Computed values

1. Hg2ZnSe2Te [I-4m2]: PET-OMat-S (machine-learned potential) isotropic shear modulus μ (Hill approximation) 16.03 GPa, E_Hill 42.69 GPa, C11 69.38 GPa, C12 22.01 GPa, C13 35.72 GPa, C33 55.07 GPa
2. SrCrO4 [I41/amd]: PET-MAD-S 1.6 (machine-learned potential) isotropic shear modulus μ (Hill approximation) 25.19 GPa, E_Hill 67.14 GPa, C11 127.0 GPa, C12 19.19 GPa, C13 37.49 GPa, C33 170.9 GPa
3. ordered Rb0.5K0.5BaSb [P-6m2]: SevenNet-l3i5 (machine-learned potential) isotropic shear modulus μ (Hill approximation) 8.34 GPa, E_Hill 21.91 GPa, C11 33.13 GPa, C12 18.69 GPa, C13 10.44 GPa, C33 32.72 GPa
4. CoInAlSe4 [I-4]: SevenNet-0 (machine-learned potential) isotropic shear modulus μ (Hill approximation) 15.27 GPa, E_Hill 38.61 GPa, C11 42.34 GPa, C12 20.24 GPa, C13 20.39 GPa, C33 39.45 GPa
5. Li2C2N2SeS [Pm]: PET-MAD-S 1.6 (machine-learned potential) isotropic shear modulus μ (Hill approximation) 5.32 GPa, E_Hill 14.35 GPa, VRH Poisson's ratio 0.348, longitudinal sound speed in the polycrystalline material 3.689 km/s, speed of sound (shear waves, polycrystal) 1.781 km/s, Debye temperature from elastic constants 213.1 K
6. MnPtPd2 [P4/mmm]: SevenNet-l3i5 (machine-learned potential) isotropic shear modulus μ (Hill approximation) 67.58 GPa, E_Hill 178.8 GPa, C11 212.6 GPa, C12 128.3 GPa, C13 145.1 GPa, C33 263.7 GPa
7. Cd3HgSeS3 [Amm2]: Stillinger-Weber (force field) isotropic shear modulus μ (Hill approximation) 34.39 GPa, E_Hill 86.56 GPa, highest zone-center phonon frequency of the computed cell 368.9 cm-1, mixing enthalpy with respect to Amm2 Cd3HgS4 and Amm2 Cd3HgSe4 6.830 meV atom⁻¹, VRH Poisson's ratio 0.259, longitudinal sound speed in the polycrystalline material 4.276 km/s
8. ZrSb2O6F2 [P-3m1]: SevenNet-0+D3(BJ) (machine-learned potential) isotropic shear modulus μ (Hill approximation) 24.91 GPa, E_Hill 63.72 GPa, C11 148.8 GPa, C12 73.66 GPa, C13 29.61 GPa, C33 30.10 GPa